First-principles data

At the r2SCAN+U level, cobaltarthurite (CoFe₂(AsO₄)₂(OH)₂·4H₂O) shows a 4s orbital population per As atom (occupied states) of 0.5, a centre of gravity of the occupied As 4s states with respect to the top of the valence band of -9.19 eV, a 4p orbital population per As atom (occupied states) of 1.2, a centre of gravity of the occupied As 4p states with respect to the top of the valence band of -5.30 eV, a 2p orbital population per O atom (occupied states) of 5.1 and a centre of gravity of the occupied O 2p states with respect to the top of the valence band of -3.62 eV.

According to MACE-MPA-0 (machine-learned potential), Zr₂Nb₂CoIrSi₄ (space group C222, No. 21) has an isotropic shear modulus μ (Hill approximation) of 48.13 GPa, a VRH-averaged elastic modulus E of 131.8 GPa, a Voigt-Reuss-Hill Poisson ratio ν_VRH of 0.369, a longitudinal sound velocity v_l (polycrystalline) of 5.570 km s⁻¹, a transverse sound velocity v_t of the polycrystalline aggregate of 2.538 km s⁻¹ and a Debye temperature derived from elastic moduli of 336.2 K.

At the r2SCAN level, Cu6InGa (space group Pmm2) shows a Cu 3d partial density of states at the Fermi level per eV per Cu atom of 0.11, an In 5s partial density of states at the Fermi level per eV per In atom of 0.099, an In 5p partial density of states at the Fermi level per eV per In atom of 0.48, a Ga 4s partial density of states at the Fermi level per eV per Ga atom of 0.10 and a Ga 4p partial density of states at the Fermi level per eV per Ga atom of 0.47.

According to HSE06 + spin-orbit coupling, electrons in AgCuCdSiS4 (space group I-4) has a thermopower at 900 K for a doping level of 1e+18 cm⁻³ of -451 uV/K, a thermopower at 900 K for a doping level of 1e+19 cm⁻³ of -258 uV/K and a thermopower at 900 K for a doping level of 1e+20 cm⁻³ of -100 uV/K.

According to HSE06, InSnS3 (space group P-31m) has a calculated energy band gap of an isolated layer of 1.84 eV.

According to r2SCAN+rVV10, K4SbBr (space group C2/c) has an average Bader charge of K of 0.75 e, an average Bader charge of Sb of -2.09 e and an average Bader charge of Br of -0.90 e.

According to r2SCAN, Y4GaN2S (space group P-6m2) has a calculated energy band gap of 0.00 eV.

According to GW (G₀W₀@r2SCAN), ZnWN₂ (space group P6₃/mmc, No. 194) has a calculated min. direct gap of 2.25 eV, a Z_VBM of 0.78, a spectral weight of the quasiparticle peak at the CBM of 0.80, a calculated band gap in the presence of spin-orbit coupling of 0.82 eV and a calculated lowest direct energy gap with spin–orbit effects of 2.22 eV.

According to r2SCAN and HSE06, Egyptian blue (CaCuSi₄O₁₀) has a frequency of the strongest IR mode of 1058 cm⁻¹, an intensity of the strongest infrared line of 2531 km/mol, a total integrated IR intensity of 12311 km/mol and a maximum polar-mode LO frequency ω_LO of 1296 cm⁻¹.

At the HSE06 level, Mg2Zn3S5 (space group Imm2) (+1% uniaxial strain along [010], other dimensions held) shows a calculated E_g^dir of 3.605 eV, an elastic strain energy of 0.626 meV/atom and a uniaxial tensile stress (negative in compression) of 1.133 GPa.

According to ensemble Monte Carlo (on r2SCAN's valleys corrected by HSE06), LiBO2 (space group I-42d) (bands: hse06, direction: fastest, kelvin: 300, field: 100, length: 50) has an average electron velocity over the first 50 nm at 100 kV/cm of 0.97 10⁷ cm/s and a Monte Carlo electron mobility along the field of 220 cm²/(V s).

Experimentally, V3Ge (Pm-3n) has a formation enthalpy of -0.3659 eV/atom (cubic, 298 K). According to r2SCAN, A15-type V₃Ge has a formation enthalpy of -0.38 eV atom⁻¹.

According to r2SCAN, Y5ScAs6 (space group C2/m) has an unscreened Drude plasma frequency ħω_p of 1.89 eV, a position of the lowest plasmon resonance of 16.33 eV, a solar absorptance α_s (opaque) of 62 %, a light transmittance τ_v of a 10 nm layer of 38 %, a spectral extent of optical hyperbolicity of 0.00 eV and an average imaginary part of the interband relative permittivity (800–2500 nm) of 6.2.

At the r2SCAN+U level, RbCdCrF₆ (space group Imma, No. 74) shows a formation energy relative to the convex hull of 16 meV/atom and a mass density of 4.34 g/cm³.

According to an optimally tuned hybrid (PBE-based), KGeIO₆ (space group P312, No. 149) has a tuned short-range exact-exchange mixing parameter of 29.3 % and a quadratic spread of the Wannier function used to tune the functional of 2.66 Å².

According to r2SCAN+U, Ruddlesden-Popper K₃Mn₂F₇ has an electric field gradient V_zz at Mn of -0.67 ×10²¹ V/m², a (V_xx − V_yy)/V_zz at the Mn site of 0.00, a Mn quadrupolar coupling constant C_Q (absolute value) of 5.33 MHz and a highest-frequency Mn NQR line of 1.60 MHz.

According to r2SCAN, La2ScHfAs4 (space group P2/m) has a nearest-neighbour Hf–As distance of 2.76 Å, a nearest-neighbour Sc–As distance of 2.79 Å and a nearest-neighbour La–As distance of 3.02 Å.

According to r2SCAN, MnCrNbTe₄ (space group Cm, No. 8) has a B/G of 1.67, a speed of sound (longitudinal) of 3.48 km s⁻¹, a shear sound velocity of 2.01 km s⁻¹, an average sound speed v_avg of 2.23 km s⁻¹, a Debye temperature θ_D of 226 K and a theoretical minimum κ_L of 0.48 W/mK.

According to r2SCAN+rVV10, Lu₂Zr₄Ga₃N₃ (space group Cmcm, No. 63) (partner: Cu(111)) has an interfacial adhesion work W_adh with Cu(111) at the r²SCAN+rVV10 level of 3.96 J m-2 and a wetting ratio with the copper (111) surface calculated using r2SCAN with the rVV10 van der Waals correction of 1.06.

According to r2SCAN, BaAl₂PbO₆ (space group R3̄, No. 148) has a calculated energy band gap of 3.08 eV.

At the HSE06 level, Mn₃(PO₄)₂ (space group P2₁/c, No. 14) shows a calculated energy band gap of 4.67 eV.

At the HSE06 level, CsNbN₂ (space group I4̄2d, No. 122) shows a calculated energy band gap of 2.63 eV.

At the rev-vdW-DF2 level, HfPtS₃Te (space group P3m1, No. 156) (uniaxial strain ε = +3% along [0001]) shows a mean atomic volume of 23.2 Å³ per atom.

At the r2SCAN level, CeRhGe₃ (space group I4mm, No. 107) shows a 5d orbital population per Ce atom (occupied states) of 2.1, a Ce 5d-band center vs. E_F (occupied states) of -3.15 eV, a 4f orbital population per Ce atom (occupied states) of 1.2, a Ce 4f-band center vs. E_F (occupied states) of -0.52 eV, a 4d orbital population per Rh atom (occupied states) of 8.4 and a Rh 4d-band center vs. E_F (occupied states) of -3.24 eV.

At the r2SCAN level, TiCoNi (space group P-3m1) shows a mean atomic volume of 12.2 Å³ per atom.

At the HSE06 level, LaBiMn₂O₆ (space group Pmc2₁, No. 26) shows a calculated min. direct gap of 1.50 eV and a calculated band gap in the presence of spin-orbit coupling of 1.45 eV.

According to r2SCAN, Y₂VB₆ (space group P6/mmm, No. 191) has a magnetic moment per atom of 0.00 μ_B/atom.

According to r2SCAN+rVV10, ordered CaBr₀.₅Cl₁.₅ (space group R3̄m, No. 166) has an electric field gradient V_zz at Br of -1.13 ×10²¹ V/m², a (V_xx − V_yy)/V_zz at the Br site of 0.00, a Br quadrupolar coupling constant C_Q (absolute value) of 8.45 MHz, a highest-frequency Br NQR line of 4.22 MHz, an electric field gradient V_zz at Cl of -1.99 ×10²¹ V/m² and a (V_xx − V_yy)/V_zz at the Cl site of 0.24.

According to r2SCAN, Ti2MoFe5B2 (space group P4/mbm) has a mean atomic volume of 10.7 Å³ per atom.

At the r2SCAN + spin-orbit coupling level, electrons in BaPt2S3 (space group P41212) (remark: The undoped crystal's own electrons and holes change the coefficient by 10 μV/K or more up to 10¹⁸ per cm³ at 900 K, and the second set's often at heavier doping and lower temperature too. Those values hang on the gap, and on giving electrons and holes the same relaxation time. r2SCAN usually makes a gap too narrow) shows a thermopower at 600 K for a doping level of 1e+18 cm⁻³ of -722 uV/K, a thermopower at 600 K for a doping level of 1e+19 cm⁻³ of -524 uV/K, a thermopower at 600 K for a doping level of 1e+20 cm⁻³ of -326 uV/K and a thermopower at 600 K for a doping level of 1e+21 cm⁻³ of -129 uV/K.

According to r2SCAN with HSE06 band edges, Tl3Mg on amorphous HfO2 (remark: a learned potential made the glass; doubtful) has a Schottky barrier height for holes of 4.399 eV.

According to r2SCAN+U, the neutral Mn vacancy (V_Mn) in β-MnO₂ (Mn-rich) has a total moment difference (final − initial) of 3 μB.